Compound, Symmetry, Method, Result
ordered Ag3In0.5Ga0.5, "P4/mmm, no. 123", r2SCAN meta-GGA, energy above hull 29 meV/atom; cohesive energy 2.81 eV/atom; states at Fermi level 0.28 per eV per atom; unenhanced Sommerfeld coefficient 2.64 mJ/(mol K²); density 9.78 g/cm³
Sc4AgAlSi4, "P4/m, no. 83", "a learned potential, harmonic, at constant volume, without any electrons' part, on a structure that the potential relaxed and DFT didn't", harmonic heat capacity at 298 K by a learned potential 221 J/(mol K)